PBEsol+SOC gives Pd$_{3}$Te$_{4}$ [Fd$\bar{3}$m] a Drude plasma frequency of 3.5 eV, an RMS Fermi speed of 0.42 ×10⁶ m/s, a total density of states at E$_{F}$ (spin up + spin down) of 0.64 per eV per atom, an electron–phonon coupling constant λ of 0.47, an electron–phonon transport coupling constant λ$_{tr}$ of 0.47 and a phonon energy ħω where cumulative λ$_{tr}$(ω) reaches λ$_{tr}$/2 of 10 meV. r2SCAN meta-GGA gives CaRu$_{2}$SiP [I4mm] a Drude plasma frequency of 4.0 eV, an RMS Fermi speed of 0.42 ×10⁶ m/s, a total density of states at E$_{F}$ (spin up + spin down) of 0.56 per eV per atom, an electron–phonon coupling constant λ of 0.39, an electron–phonon transport coupling constant λ$_{tr}$ of 0.42 and a phonon energy ħω where cumulative λ$_{tr}$(ω) reaches λ$_{tr}$/2 of 22 meV. r2SCAN meta-GGA predicts that Y$_{2}$ZrN$_{3}$ [P$\bar{3}$m1] has a plasma frequency along the a axis of 5.2 eV and an ω$_{p}$ (E ∥ c) of 3.5 eV. PBEsol+SOC gives Pt$_{6}$CuGa [Fm$\bar{3}$m] a Drude plasma frequency of 4.1 eV, an RMS Fermi speed of 0.29 ×10⁶ m/s, a total density of states at E$_{F}$ (spin up + spin down) of 1.14 per eV per atom, an electron–phonon coupling constant λ of 0.62, an electron–phonon transport coupling constant λ$_{tr}$ of 0.63 and a phonon energy ħω where cumulative λ$_{tr}$(ω) reaches λ$_{tr}$/2 of 12 meV. r2SCAN meta-GGA gives BaPtSn3 [I4mm] a Drude plasma frequency of 4.3 eV, an RMS Fermi speed of 0.77 ×10⁶ m/s, a total density of states at E$_{F}$ (spin up + spin down) of 0.32 per eV per atom, an electron–phonon coupling constant λ of 0.33, an electron–phonon transport coupling constant λ$_{tr}$ of 0.32 and a phonon energy ħω where cumulative λ$_{tr}$(ω) reaches λ$_{tr}$/2 of 11 meV.